{"formula": "rhombohedral TiCu", "sg": "R-3m", "xc": "EAM (force field)", "remark": "doubtful: it relaxed to a cell whose proportions differ from the given one's by over 8%", "volume of the unit cell (hexagonal axes, 6 atoms) [Å³]": 90.15}
{"formula": "monoclinic In₂AlGa₅Te₄S₄", "sg": "Cm", "xc": "HSE06+D3", "volume of the unit cell [Å³]": 873.6, "number of formula units Z": 2}